Calculated properties

monoclinic Li4CdN2 (lithium cadmium nitride) [C2/m, no. 12] by r²SCAN => cell volume V 153.1 Å³, number of atoms in the cell 14, volume per atom 10.94 Å³